triclinic BeAl4B2O10 (P-1, no. 2) was studied in r2SCAN meta-GGA, where its volume of the conventional unit cell (Z = 4) equals 529.0 Å³. monoclinic ZrVO4 (P2/c, no. 13) was studied in r2SCANh, where its unit cell volume (Z = 2) equals 123.7 Å³. Within rVV10, monoclinic TiTe3 (P2_1/m, no. 11) is found to have a unit cell volume of 226.9 Å³ and a number of formula units Z of 2. Within r2SCAN+SOC, orthorhombic BaSi6N8O (Imm2, no. 44) is found to have a cell volume of 381.9 Å³ and a number of formula units Z of 2. monoclinic Ba5Au2 (C2/c, no. 15) was studied in r2SCAN meta-GGA, where its unit cell volume equals 1274 Å³, its number of atoms in the cell equals 28 and its volume per atom equals 45.50 Å³. orthorhombic Zr2CuN (Cmcm, no. 63) was studied in r2SCAN meta-GGA, where its volume of the conventional unit cell equals 239.2 Å³ and its number of formula units Z equals 4. 1T-Sc2CCl2 was studied in MACE-MPA-0+D3(BJ) (machine-learned potential), where its volume of the unit cell equals 89.75 Å³, its number of atoms in the cell equals 5 and its volume per atom equals 17.95 Å³. monoclinic DyY2In3Te6 (C2/m, no. 12) was studied in r2SCAN+rVV10, where its unit cell volume (24 atoms) equals 796.3 Å³ and its volume per atom equals 33.18 Å³. orthorhombic ZnPt(CN)4 (Cccm, no. 66) was studied in r2SCAN meta-GGA, where its unit cell volume equals 725.2 Å³ and its number of formula units Z equals 4. KLiPtSe3 (C2/m) was studied in vdW-DF-cx, where its volume of the unit cell (24 atoms) equals 631.0 Å³. Within PET-OMat-S (machine-learned potential), tetragonal WMn2Ga (P4/mmm, no. 123) is found to have a unit-cell volume of 51.99 Å³, a number of formula units Z of 1 and a volume per atom of 13.00 Å³. tetragonal HoZnAsO (P4/nmm, no. 129) was studied in r2SCAN+rVV10, where its unit cell volume equals 133.8 Å³ and its number of formula units Z equals 2. Within r2SCAN meta-GGA, triclinic CaAs2P (P-1, no. 2) is found to have a cell volume V of 179.5 Å³ and a number of formula units Z of 2. monoclinic BiSe2 (C2/m, no. 12) was studied in rev-vdW-DF2, where its unit cell volume (24 atoms) equals 665.6 Å³ and its volume per atom equals 27.73 Å³. Within PBEsol+D3(BJ), CuHg2AlSe2S2 (Fmm2) is found to have a conventional cell volume (Z = 4) of 728.3 Å³ and a volume per atom of 22.76 Å³. Within r2SCAN meta-GGA, monoclinic CuCdAlTe3 (Cc, no. 9) is found to have a cell volume of 715.4 Å³, a number of formula units Z of 4 and a volume per atom of 29.81 Å³. Within r2SCAN+D3(BJ), tetragonal InGaTe2 (P4/mmm, no. 123) is found to have a volume of the unit cell of 109.5 Å³, a number of formula units Z of 1 and a volume per atom of 27.38 Å³. orthorhombic CaMg2Zn (Cmcm, no. 63) was studied in r2SCAN meta-GGA, where its unit cell volume equals 386.7 Å³ and its number of formula units Z equals 4. LiRh2In (Fm-3m) was studied in TM, where its unit cell volume (16 atoms) equals 234.1 Å³. Within r2SCAN meta-GGA, tetragonal BeCdSnPbAs4 (I-4, no. 82) is found to have a unit cell volume (Z = 2) of 412.1 Å³ and a volume per atom of 25.76 Å³. Within DFT (PBEsol), monoclinic ordered Ta0.75Nb0.25NiSi (Pm, no. 6) is found to have a cell volume V of 158.0 Å³ and a number of atoms in the cell of 12. Within r2SCAN meta-GGA, orthorhombic Fe3Ni3H2 (Cmmm, no. 65) is found to have a conventional cell volume of 143.0 Å³ and a number of atoms in the cell of 16. Al2GaP3 (Immm) was studied in DFT (PBEsol), where its conventional cell volume equals 194.2 Å³ and its number of formula units Z equals 2. trigonal BaIrRhO6 (P-31m, no. 162) was studied in r2SCAN meta-GGA, where its cell volume equals 269.5 Å³ and its number of atoms in the cell equals 18. cubic SrMg2La (Fm-3m, no. 225) was studied in PET-OMat-S (machine-learned potential), where its cell volume V equals 539.0 Å³ and its number of atoms in the cell equals 16. Within r2SCAN meta-GGA, orthorhombic Zn5Al7 (Pmm2, no. 25) is found to have a cell volume of 184.9 Å³ and a number of atoms in the cell of 12. Within OFR2, tetragonal MgHf2TiN4 (P4/mmm, no. 123) is found to have a cell volume of 85.52 Å³ and a number of formula units Z of 1. Within DFT (PBEsol), C49-TiSi2 is found to have a unit cell volume of 167.0 Å³, a number of atoms in the cell of 12 and a volume per atom of 13.91 Å³. monoclinic Zr3S2Se4 (C2/m, no. 12) was studied in rVV10, where its cell volume (Z = 2) equals 453.8 Å³. Within r2SCAN meta-GGA, orthorhombic Hf2GeN4 (Pmma, no. 51) is found to have a cell volume V of 170.2 Å³ and a number of formula units Z of 2. rhombohedral In6MoO12 (R-3, no. 148) was studied in r2SCAN meta-GGA, where its volume of the unit cell (hexagonal axes, Z = 3) equals 700.5 Å³ and its volume per atom equals 12.29 Å³. orthorhombic CdSnO3 (Pnma, no. 62) was studied in r2SCAN meta-GGA, where its unit cell volume (Z = 4) equals 244.2 Å³.